Calculations on CaCu2Ga2 in I4/mmm with r2SCAN yield a formation energy from the elements of -0.3 eV/atom.
Calculations on L21 Pd2TiIn with HSEsol yield a formation energy from the elements of -0.7 eV/atom.
With PBEsol+D3, we obtain for Mg4BC in P-3m1 (P-3m1 order with 100% unlike pairs) (remark: doubtful: it includes the strain energy of another functional's geometry) a formation energy from the elements of 0.0 eV/atom.
Calculations on CaIrSi in P4/nmm with r2SCAN yield a formation energy from the elements of -0.9 eV/atom.
Calculations on Hg5S4Te in I-4m2 with PET-OMAD-S (machine-learned potential) yield a formation energy from the elements of -0.2 eV/atom.
Calculations on Na3Bi2SbTe6 in C2/m with PET-MAD-S 1.6 (machine-learned potential) yield a formation energy from the elements of -0.6 eV/atom.
With r2SCAN, we obtain for TiTa3 in P4/mmm a formation energy from the elements of 0.1 eV/atom.
Calculations on CePtSnH2 in P63/mmc with r2SCAN yield a formation energy from the elements of -0.8 eV/atom.
Calculations on FrZnMnF6 in Imma with r²SCAN+U yield a formation energy from the elements of -2.8 eV/atom.
Calculations on Zn3Al3Ga2 in R-3m with r²SCAN+D3(BJ) (remark: doubtful: it includes the strain energy of another functional's geometry) yield a formation energy from the elements of 0.1 eV/atom.
With r²SCAN+rVV10, we obtain for C16H12CuN4O4 in C2/c a formation energy from the elements of -0.2 eV/atom.
With r2SCAN, we obtain for Ba3Sb2P4 in P-1 a formation energy from the elements of -0.9 eV/atom.